- CdPbO3 [Pnma]: r²SCAN elastic constant (C11) 255 GPa, elastic constant (C12) 105 GPa, elastic constant (C13) 127 GPa, elastic constant (C22) 205 GPa, elastic constant (C23) 98.3 GPa, elastic constant (C33) 208 GPa
- Be2SrN2 [I4/mcm], beryllium interstitial (Be(i)): HSE06 (remark: further charges may be stable) transition level above valence band (+2/+1) 2.53 eV, transition level below conduction band (+2/+1) 0.53 eV